{"formula": "Sr2Ag2Ge", "sg": "C2/c", "xc": "r²SCAN", "nearest neighbours (Ag–Ge) [Å]": 2.82, "nearest neighbours (Sr–Ag) [Å]": 3.19}
{"formula": "BaLa2ZnO5", "sg": "I4/mcm", "xc": "r²SCAN", "strongest infrared line [cm-1]": 164, "strongest infrared line's intensity [km/mol]": 1330, "total infrared intensity [km/mol]": 7388, "highest polar longitudinal frequency [cm-1]": 626}
{"formula": "Ti3MnFe2", "sg": "P4/mmm", "case": "neutral missing Ti atom (next to 8 Fe), 24-atom cell", "xc": "r²SCAN", "remark": "doubtful: a reported test of magnetic order or of stability may not show what is said of it", "net spin moment of the cell [μB]": 9.117}
{"formula": "Fm-3m Ba2MgWO6(100) on P4/nmm SrTiN2(001)", "xc": "r²SCAN+rVV10 with HSE06 band edges", "valence offset (film less substrate) [eV]": -1.74, "conduction offset (film less substrate) [eV]": 0.64}